DFT results

- MnAl2Si [P63/mmc]: r2SCAN volume of the conventional unit cell (8 atoms) 109.0 Å³, volume per atom 13.63 Å³
- Gd2NbO5 [P4mm]: r2SCAN volume of the conventional unit cell (Z = 1) 133.0 Å³
- CaZn [Pm-3m]: r2SCAN volume of the conventional unit cell (Z = 1) 48.73 Å³
- Nb₂S₃Se₃Ta [Cm]: rev-vdW-DF2 volume of the conventional unit cell 372.3 Å³, number of atoms in the cell 18
- Fe4Ti2O9 [Cc]: r2SCAN volume of the conventional unit cell (60 atoms) 612.6 Å³
- Ti2MoAu [Fm-3m]: r2SCAN volume of the conventional unit cell 255.9 Å³, number of formula units Z 4
- Ni₂YZn [P6₃/mmc]: r2SCAN volume of the conventional unit cell (8 atoms) 129.4 Å³, volume per atom 16.17 Å³
- Cd₄Mg₂S₃Se₃ [P3m1]: PBEsol volume of the conventional unit cell 308.2 Å³, number of atoms in the cell 12, volume per atom 25.68 Å³
- AgAlInSc [Pmmm]: PBEsol volume of the conventional unit cell 75.25 Å³, number of atoms in the cell 4, volume per atom 18.81 Å³
- AgP₂PdSr₂ [P-6m2]: PBEsol volume of the conventional unit cell (6 atoms) 132.0 Å³
- Ga3Al2P3Sb2 [Imm2]: PBEsol volume of the conventional unit cell 468.5 Å³, number of formula units Z 2
- As₄GeHg₂Si [I-4]: SOGGA volume of the conventional unit cell (16 atoms) 387.8 Å³
- spinel CdS₄Y₂ [Fd-3m]: PBEsol volume of the conventional unit cell 1380 Å³, number of formula units Z 8, volume per atom 24.64 Å³
- Al₇La₃Pd₂ [R-3m]: r2SCAN volume of the conventional unit cell (hexagonal axes) 736.6 Å³, number of formula units Z 3
- CoReO4 [Cmmm]: PBEsol volume of the conventional unit cell 115.6 Å³, number of atoms in the cell 12, volume per atom 9.636 Å³
- AlGaPSb [R3m]: LDA volume of the conventional unit cell (hexagonal axes) 286.6 Å³, number of formula units Z 3